In2SeS2 in I41md; r²SCAN+rVV10; S_vib at 50 K 38.0 J/(mol K); S_vib at 100 K 79.0 J/(mol K); S_vib at 200 K 142.5 J/(mol K); S_vib at 298 K 187.0 J/(mol K); S_vib at 600 K 270.5 J/(mol K); S_vib at 1000 K 333.5 J/(mol K)
Hf3NiGe3 in C2/m; r2SCAN; convex hull distance ΔE_hull 17 meV per atom; atomization energy per atom 5.78 eV atom⁻¹; DOS at the Fermi level 0.42 per eV per atom; γ_band 7.00 mJ/(mol K²); ρ 11.43 g/cm^3; DFT+SOC formation energy -0.723 eV atom⁻¹
Ga4Cr2O9 in P-3c1; r²SCAN+U; S_vib at 50 K 6 J/(mol K); S_vib at 100 K 38 J/(mol K); S_vib at 200 K 135 J/(mol K); S_vib at 298 K 230 J/(mol K); S_vib at 600 K 448 J/(mol K); S_vib at 1000 K 630 J/(mol K)
Mg6Be24Se25S5 in P-4m2, element: Mg; r²SCAN+rVV10, harmonic, at constant volume; Cv (r2SCAN, harmonic, T = 298 K) 1212 J/(mol K)
CuGaSn in F-43m; r2SCAN; minimum optical phonon frequency ω_min at the Γ point (imaginary modes negative) 127.6 cm^-1; average linear thermal expansion coefficient at 300 K 18.60 ×10⁻⁶ K⁻¹; macroscopic Grüneisen parameter at 300 K 2.054; constant-pressure heat capacity at 300 K 75.60 J/(mol K); 298.15 K entropy 122.04 J/(mol K)
NiPt in Pm-3m, double counting: fixed, bands: pbesol, kelvin: 600; PBEsol+DMFT at 600 K with a fixed double counting, paramagnetic; band gap of the paramagnetic state from DMFT 0.0 eV; DFT+DMFT mass enhancement factor 1.42; Sommerfeld coefficient γ per formula unit from DMFT 13.4 mJ/(mol K²); largest persistent on-site moment along one axis in the paramagnetic DMFT solution 0.28 μ_B; largest equal-time local moment ⟨m_z²⟩^(1/2) from dynamical mean-field theory (DMFT) 1.07 μ_B [lab value: Pt0.5Ni0.5 (alloy, disordered fcc, Fm-3m): band gap = 0 eV (a metal, no gap), Sommerfeld coefficient = 12.81 mJ/(mol K²) (polycrystal, disordered, low-temperature specific heat)]
amorphous Co0.55Nb0.2Hf0.1Si0.15; r2SCAN (remark: a learned potential made the glass); vibrational entropy (300 K) 3.64 k_B per atom; energy of zero-point motion 36.9 meV per atom
Sn3GeO5 in P21; r2SCAN; S_vib at 50 K 33.3 J/(mol K); S_vib at 100 K 85.5 J/(mol K); S_vib at 200 K 173.7 J/(mol K); S_vib at 298 K 241.2 J/(mol K); S_vib at 600 K 380.7 J/(mol K); S_vib at 1000 K 491.4 J/(mol K)
Ti2TaSi5Ge in P1; PBEsol+DMFT; electronic heat capacity coefficient 6.876 mJ/(mol K²)
trüstedtite (Ni3Se4), (001) in-plane biaxial strain of +0.5%; PBEsol+DMFT; electronic heat capacity coefficient 15.533 mJ/(mol K²)
TaVRh6 in P4/mmm; r2SCAN; convex hull distance ΔE_hull 15 meV per atom; atomization energy per atom 6.18 eV atom⁻¹; DOS at the Fermi level 0.47 per eV per atom; γ_band 8.88 mJ/(mol K²); ρ 12.64 g/cm^3; DFT+SOC formation energy -0.521 eV atom⁻¹
Ho(SeO3)F in P21/c; r2SCAN; CV,m at 50 K 23.4 J/(mol K); CV,m at 100 K 57.0 J/(mol K); CV,m at 200 K 97.2 J/(mol K); CV,m at 298 K 117.6 J/(mol K); CV,m at 600 K 139.2 J/(mol K); CV,m at 1000 K 145.8 J/(mol K)
Ca3Ag3Al8 in Immm; r2SCAN; convex hull distance ΔE_hull 30 meV per atom; atomization energy per atom 3.40 eV atom⁻¹; DOS at the Fermi level 0.26 per eV per atom; γ_band 8.7 mJ/(mol K²); ρ 3.88 g/cm^3
Ni2Pt8Ge in C2/m; r2SCAN; convex hull distance ΔE_hull 83 meV per atom; atomization energy per atom 5.44 eV atom⁻¹; DOS at the Fermi level 0.74 per eV per atom; γ_band 19.1 mJ/(mol K²); ρ 18.07 g/cm^3; DFT+SOC formation energy -0.090 eV atom⁻¹
Ti4Ta2In in C2/m; r2SCAN; convex hull distance ΔE_hull 52 meV per atom; atomization energy per atom 5.36 eV atom⁻¹; DOS at the Fermi level 0.94 per eV per atom; γ_band 15.54 mJ/(mol K²); ρ 8.70 g/cm^3; DFT+SOC formation energy -0.067 eV atom⁻¹
Rh2PtAl in P4/mmm; PBEsol+DMFT; electronic heat capacity coefficient 7.280 mJ/(mol K²)